Computed values

Within r²SCAN, LiIn(SeO₄)₂ in C2/m, #12 is found to have a calculated minimum direct band gap of 3.25 eV.
A (103)-oriented surface of zirconium titanium nitride (Zr₂TiN) in Immm, #71 was studied in r²SCAN, where its r2SCAN-calculated energy of nondissociative adsorption of H₂O equals -0.77 eV.